Simulation summary

r2SCAN+rVV10 predicts that Ba5Sb4 (Cmce) (at 300 K) has a percentage ratio of third-order to harmonic forces under classical thermal sampling of 22, a four-phonon percentage of the total scattering rate of heat-carrying phonons of 6 and a tunnelling contribution as a percentage of thermal conductivity of 15.
r2SCAN gives orthorhombic Au₈Sn (No. 71) a shear elastic modulus of 11.2 GPa, a Young's modulus E of 32.7 GPa, a transverse contraction ratio of 0.46, a calculated density of 17.3 g cm⁻³, a bulk modulus of 137 GPa and a universal anisotropic index of 0.61.
HSE06 predicts that tetragonal NdVO₄ (No. 141) (on the r2SCAN structure) (remark: 4f levels left out) has a calculated minimum vertical gap between the valence and conduction bands of 4.52 eV. Experimentally, it has an optical gap of 3.72 eV (zircon, single crystal, 298 K, UV-vis absorption).
r2SCAN gives orthorhombic ZrVAs (No. 62) a V_zz at the Zr nucleus of -2.07 ×10²¹ V/m², a η_Q(Zr) of 0.90, a Zr quadrupolar coupling magnitude of 8.79 MHz, a highest Zr NQR frequency of 2.36 MHz, a V_zz at the V nucleus of -2.11 ×10²¹ V/m² and a η_Q(V) of 0.29.
HSE06 gives the (102) surface plane of tetragonal NiSi₃P₄ (No. 121) (outermost layer NiSi₃P₄, subsurface NiSi₃P₄, from the bulk band edges) a surface ionization potential of 5.53 eV.
r2SCAN+rVV10 predicts that monoclinic BaGeSiS₄ (No. 11) has a shortest Si–S distance of 2.09 angstrom, a shortest Ge–S distance of 2.38 angstrom and a shortest Ba–S distance of 3.12 angstrom.
r2SCAN gives orthorhombic Ge₉Si (No. 44) a net magnetic moment μ of 0.00 μB per atom.
r2SCAN gives triclinic RuAs₄ (No. 2) an E_hull of 30 meV/atom, a cohesion energy of 3.80 eV/atom and a calculated density of 6.99 g cm⁻³.